Computed values

compound	space group	theory	result
EuSe3Zr	Pnma	PBE+U	cell volume (Z = 4) 521.2 Å³
BiHfSc	P4/nmm	r2SCAN	cell volume 144.9 Å³; number of formula units Z 2
FeNi	R-3m	EAM (force field)	cell volume (hexagonal axes) 63.69 Å³; number of atoms in the cell 6
Ba2InN	Cmcm	r2SCAN+rVV10	cell volume 472.0 Å³; number of formula units Z 4